| formula | symmetry | case | functional | remark | result |
|---|---|---|---|---|---|
| alpha-VO4Te | - | - | r2SCAN+U | - | C44 56.3 GPa; C55 60.4 GPa; C66 49.3 GPa; C15 -4.3 GPa; C25 8.2 GPa; C35 -15.5 GPa |
| vacancy-ordered double perovskite Rb2SnBr6 | Fm-3m | holes | HSE06 + SOC | - | peak relaxation-time-normalized power factor at room temperature 15 ×10¹⁰ W/(m K² s); peak relaxation-time-normalized power factor at 600 K 30 ×10¹⁰ W/(m K² s); peak relaxation-time-normalized power factor at 900 K 37 ×10¹⁰ W/(m K² s) |
| Pt3Y2Si5 | Ibam, orthorhombic | - | r2SCAN | - | 400–700 nm absorption cross section per volume of a sphere in water in the small-particle limit 13 μm²/μm³; 700–1350 nm absorption cross section per volume of a sphere in water in the small-particle limit 5.6 μm²/μm³ |
| Zr3Co2In7 | Cmmm | - | r2SCAN | - | volume per atom 20.9 Å3/atom |
| SrBa5O6 | C2/m, monoclinic | Ni substitutional on Sr | r2SCAN with HSE06 band edges | - | zero-phonon line (ZPL) for hole capture at q = -1 2.41 eV; relaxation energy E_rel (hole capture, initial charge -1) 1.53 eV; E_em (radiative h⁺ capture, initial charge -1) 0.89 eV; photoluminescence linewidth at room temperature for recombination of a valence-band hole with the defect in charge state -1 0.69 eV |
| FeCdTlCl5 | C2/c, monoclinic | - | r2SCAN+U+rVV10 | - | electron effective mass 43.00 m₀ |
| RbSrSb | P4/nmm | (100) surface, 8.4 Å film | PBEsol | - | computed band gap 0.64 eV |
| Nb2TiSi2C5 | R3m, rhombohedral | in the unit cell of HfNb2Si2C5 | PBEsol | - | lowest Γ-point phonon frequency excluding acoustic modes (imaginary reported as negative) 67.91 1/cm |
| In6Sr2BaO12 | P-6, hexagonal | - | r2SCAN | - | specific heat at constant volume at 298 K 0.364 J/g·K |
| GdNaBr4 | P2/c, monoclinic | - | PBEsol, at the ground state's structure | - | estimated depth of the Ce³⁺ 5d level below the conduction band edge 1.05 eV |
| BiZrTaO6 | P-31c | - | r2SCAN | - | rigidity modulus 68.3 GPa; Young's modulus (Y) 177 GPa; Poisson ratio (ν) 0.30; density ρ 7.71 g/cc; bulk modulus (K) 136 GPa; universal anisotropy factor A_U 0.66 |
| zinc telluride | - | Hf substitutional on Zn | HSE06 | - | ZPL energy for electron capture by the +2 charge state 1.32 eV; reorganization energy for electron capture by the q = +2 defect 0.18 eV; average phonon energy for electron capture in charge state +2 20 meV; lower bound on the HR factor for electron capture at charge +2 8.8; classical barrier height E_b for radiationless electron capture at defect charge +2 1.81 eV; PL band maximum ħω_max for radiative capture of a CBM electron in charge state +2 1.14 eV |
| hexagonal Co (10-10) grown on CaS (100) | - | - | r2SCAN+rVV10 | this method failed a lab check: work of separation | work of interfacial separation 1.56 J/m^2 |
| CuBiF5 | C2/c, monoclinic | - | r2SCAN+U | - | volume per atom 15.4 Å3/atom |
| V2Ti2O7 | C2/m, monoclinic | - | r2SCAN+U | - | hull distance 89 meV/atom; density ρ 3.86 g/cc |
| AlGaCa4 | F-43m, cubic | - | r2SCAN | - | number of interstitial electrons per formula unit 0.32 |
| amorphous (ZnO)0.438(GeO2)0.312(WO3)0.208(In2O3)0.042 | - | - | r2SCAN+rVV10 | a learned potential made the glass | mean Born charge of Ge 3.44 e; mean Born charge of In 3.39 e; mean Born charge of O -1.89 e; mean Born charge of W 5.06 e; mean Born charge of Zn 2.27 e |
| In6P2As3Sb | P-4m2, tetragonal | Te substitutional on Sb, substituted fraction x = 1/4 | HSE06 | - | substitution energy 0.25 eV |
| scandium digermanide | Cmcm, orthorhombic | - | r2SCAN | - | ħω_p 5.55 eV; RMS Fermi velocity 7.71 ×10⁵ m/s; figure of merit ρ_0λ 13.1 ×10⁻¹⁶ Ω m²; plasma frequency along the direction where it is lowest 4.20 eV; ħω_p (max) 6.62 eV; resistivity–mean free path product along the best axis 9.65 ×10⁻¹⁶ Ω m² |
| Be12Nb | I4/mmm, tetragonal | (101)-oriented surface, terminated by half a layer of Be, with NbBe4 beneath | r2SCAN | - | WF 4.65 eV |
| K2Ce2CrSe6 | C2/m | - | r2SCAN+rVV10 | - | computed E_g (insulating spin channel) 1.91 eV |
| Ni13Nd3B2 | P6/mmm, hexagonal | - | r2SCAN | - | average net Bader charge per Nd atom 1.51 e; average net Bader charge per Ni atom -0.29 e; average net Bader charge per B atom -0.35 e |
| CrFeMgO4 | P4122, tetragonal | - | r2SCAN+U | - | 300 K effective density of valence-band states N_V 1.1e+20 cm^-3; energy offset ΔE to the next same-spin valence band 0.00 eV; ΔE to VB top of opposite spin 0.55 eV |
| ThSe2O7 | P21/c, monoclinic | - | r2SCAN + SOC | - | valence-band spin splitting Δ_v 0.00 meV; linear-in-k valence-band spin-splitting parameter 0.00 eV Å; spin-orbit-induced spin splitting in the conduction band 0.00 meV; conduction-band spin-splitting coefficient α 0.00 eV Å |